First-principles data

compound & space group & functional & result \\
\hline
Cu$_4$ZrO$_4$ & P-1 & DFT-r2SCAN & unit cell volume (36 atoms) 397.4 Å³ \\
BaSn5Te6 & C2/m & r²SCAN+rVV10 & unit cell volume (Z = 2) 811.2 Å³ \\
Zn$_4$Si$_3$GeO$_{12}$ & P-1 & DFT-r2SCAN & unit cell volume 170.8 Å³; number of atoms in the cell 20 \\
LiAl$_7$O$_2$N$_6$ & Pmc2$_1$ & DFT-r2SCAN & unit cell volume (Z = 2) 329.9 Å³; volume per atom 10.31 Å³ \\